formula, space group, theory, unscreened plasma energy of free electrons [eV], least unscreened plasma energy over polarisations [eV], lowest plasmon [eV], plasmonic quality −ε1/ε2 at 633 nm, sunlight absorbed by an opaque piece [%], daylight through a 10 nm film [%]
Fe4ZrYSi4, P4/mmm, r2SCAN meta-GGA, 3.58, 3.52, 17.95, 0.00, 46, 30